First-principles data

| formula | symmetry | system | functional | remark | dissociation barrier of adsorbed N2 (RPBE) [eV] |
|---|---|---|---|---|---|
| Ca2Y4NiGaGe4 | P21/m | (001) surface | RPBE | on (001), next to Ni and Y | 1.07 |